DFT results

Compound & Space group & Theory & Remark & Result \\
\hline
D022 NbAl3 & I4/mmm & r2SCAN+rVV10 & - & unit-cell volume (Z = 2) 125.5 Å³ \\
Cu2 Pd3 V1 & P4/mmm & HISS+SOC & - & unit-cell volume (Z = 1) 82.62 Å³ \\
F34 Fe7 Pb7 & C2/m & DFT (r2SCAN) & not the ground state & unit-cell volume 1368 Å³; number of formula units Z 2 \\
CsInSCl2 & Pnma & r2SCAN+rVV10 & - & unit-cell volume 615.4 Å³; number of atoms in the cell 20; volume per atom 30.77 Å³ \\
Ag1 As1 Li2 S4 & I-42m & PET-MAD-S 1.6 (machine-learned potential) & - & unit-cell volume (16 atoms) 333.4 Å³ \\
Sm8FeCd3 & P63mc & DFT (PBE) & - & unit-cell volume 686.2 Å³; number of atoms in the cell 24 \\
Mo5RuRhAl & Pmm2 & hybrid DFT (HSE06) & - & unit-cell volume 117.6 Å³; number of formula units Z 1 \\
Co2 Ni1 Si3 & P4/mmm & DFT (PBEsol) & - & unit-cell volume (Z = 1) 63.38 Å³ \\